First-principles data

hexagonal WMoRu6 [P-6m2] by PET-OMat-S (machine-learned potential) → unit cell volume 114.3 Å³, number of formula units Z 1
orthorhombic GaScIn2N4 [Cmmm] by revPBE0 → volume of the unit cell (16 atoms) 186.1 Å³
cubic SrScIr4 [F-43m] by rev-vdW-DF2 → cell volume (Z = 4) 427.7 Å³, volume per atom 17.82 Å³
Al4P3As [P-4m2] by revTPSS → volume of the conventional unit cell (8 atoms) 169.2 Å³, volume per atom 21.16 Å³